Calculated properties

Crystal & Symmetry & System & Theory & Result \\
\hline
SrCdF4 & I41/a & on the lattice of SrZnF4 & r²SCAN & lowest optical-branch frequency at the BZ center (negative for an imaginary mode) 75.14 1/cm; direction-averaged optical dielectric constant 2.392; n∞ (orientational average) 1.546; signed birefringence (nε − nω) 0.025 \\
Ta5MnFe4 & #123 & - & r²SCAN + SOC & magneto-crystalline anisotropy energy density K_MCA 1.51 MJ/m³; MAE 0.34 meV per magnetic atom; magnetic anisotropy field HK 12 T; κ (magnetic hardness) 4.31; theoretical limit of the magnetic energy product (BH)_max 20 kJ/m³; spin magnetisation 0.32 T \\